Calculated properties

| Compound | Space group | Method | Unit cell volume [Å³] | Number of atoms in the cell | Volume per atom [Å³] |
|---|---|---|---|---|---|
| KRbZrClI3Br2 | P1 | DFT (LDA) | 304.3 | 9 | 33.82 |